DFT results

R3m InGaZnO4(11-20) on Cmc21 Si2N2O(110) by r2SCAN+rVV10 with HSE06 band edges -> VBO (InGaZnO4 − Si2N2O) -0.70 eV, CBO (InGaZnO4 − Si2N2O) -4.36 eV
ZnSe(110) on top of hexagonal BN(0001) by r2SCAN+rVV10 with HSE06 band edges -> VBO (ZnSe − BN) 0.63 eV, CBO (ZnSe − BN) -2.55 eV
RbO(011) on top of Fe2O3(01-12) by r2SCAN+rVV10 with HSE06 band edges -> VBO (RbO − Fe2O3) 1.53 eV, CBO (RbO − Fe2O3) 1.59 eV
InAs(110) on top of CuAlTe2(110) by r2SCAN+rVV10 with dielectric-dependent hybrid r2SCAN band edges -> VBO (InAs − CuAlTe2) 0.04 eV